Computed values

| crystal | space group | case | theory | result |
|---|---|---|---|---|
| AlIn2N3 | Cmc21, no. 36 | N-on-In antisite defect | HSE06 | transition level ε(+2/+1) measured from the VBM 1.10 eV; transition level ε(+2/+1) measured down from the CBM 0.96 eV; transition level ε(+1/0) measured from the VBM 1.20 eV; transition level ε(+1/0) measured down from the CBM 0.86 eV |
| Li3Ag2Ge3 | Pn-3m | electrons | HSE06+SOC | thermopower S with 1e+18 carriers/cm³ at 600 K -18 μV/K; thermopower S with 1e+19 carriers/cm³ at 600 K -18 μV/K; thermopower S with 1e+20 carriers/cm³ at 600 K -20 μV/K; thermopower S with 1e+21 carriers/cm³ at 600 K -30 μV/K |